BaZnC2O6 [R-3m] by MACE-MPA-0 (machine-learned potential) → volume of the unit cell (hexagonal axes, Z = 3) 388.9 Å³
Sc2CoGa [Fm-3m] by MACE-MPA-0 (machine-learned potential) (remark: not the ground state) → volume of the unit cell (Z = 4) 270.7 Å³
langbeinite-type Mo₃Ni₂Cs₂O₁₂ by r2SCAN+U → volume of the unit cell 1251 Å³, number of atoms in the cell 76, volume per atom 16.46 Å³
BeTaB [P6₃/mmc] by DFT (r2SCAN) → volume of the unit cell (6 atoms) 59.22 Å³
Sn₂CoLa [Cmcm] by DFT (r2SCAN) → volume of the unit cell 381.9 Å³, number of formula units Z 4
AgCuAl3 [I4mm] by optB88-vdW → volume of the unit cell (10 atoms) 156.3 Å³
Mo₂ZrSi₃C₆ [P3m1] by DFT (r2SCAN) → volume of the unit cell 144.8 Å³, number of formula units Z 1
Zn₂CaBaGe₂ [P-3m1] by DFT (PBEsol) → volume of the unit cell 141.0 Å³, number of atoms in the cell 6, volume per atom 23.50 Å³
ScSbS₃ [P2₁/m] by PET-MAD-S 1.6+D3(BJ) (machine-learned potential) → volume of the unit cell 231.2 Å³, number of formula units Z 2
Y5Se5S2 [C2/m] by r2SCAN+rVV10 → volume of the unit cell 593.8 Å³, number of atoms in the cell 24
BeSn₄O₈B₂ [P-4] by DFT (r2SCAN) → volume of the unit cell 235.2 Å³, number of atoms in the cell 15
TaMnCuO₆ [P4₂nm] by r2SCAN+U → volume of the unit cell (Z = 2) 184.5 Å³
NaLi2LaP2 [P-3m1] by DFT (PBEsol) → volume of the unit cell (Z = 1) 111.9 Å³, volume per atom 18.65 Å³
Y₃C₂ [R-3m] by optB88-vdW → volume of the unit cell (hexagonal axes, 15 atoms) 315.4 Å³, volume per atom 21.02 Å³
MgCa₂PAs [Cmc2₁] by r2SCAN+rVV10 → volume of the unit cell 484.9 Å³, number of formula units Z 4
TaGe2 [Pnma] by DFT (r2SCAN) → volume of the unit cell (12 atoms) 202.1 Å³, volume per atom 16.84 Å³